First-principles data

Q: What does r2SCAN give for LaMg₃Ag₂ (space group C2/m)?
A: The computed bandgap energy is 0.00 eV.

Q: What does r2SCAN give for BaLaAg₄ (space group Pmmm)?
A: The computed bandgap energy is 0.00 eV.

Q: What does HSE06+D3(BJ) give for ordered SbSe₁.₅S₀.₅ (space group Cm)?
A: The computed bandgap energy is 1.32 eV.

Q: What does HSEsol give for Ca2Ta2O7 (space group Fd-3m)?
A: The computed bandgap energy is 3.71 eV.

Q: What does r2SCAN+D3(BJ) give for CsKTiF₆ (space group P312)?
A: The computed bandgap energy is 5.58 eV.

Task: estimate the HSE06 result for TiMo₈ (space group C2/m).
Answer: computed bandgap energy 0.00 eV

Task: estimate the r2SCAN+rVV10 result for Co₂TaSe₃ (space group P2₁/m).
Answer: computed bandgap energy 0.00 eV

Task: estimate the r2SCAN+rVV10 result for scandium(III) selenide (space group R3̄m).
Answer: computed bandgap energy 1.55 eV
In experiments on Sc2Se3 (Fddd), the band gap is 2.13 eV.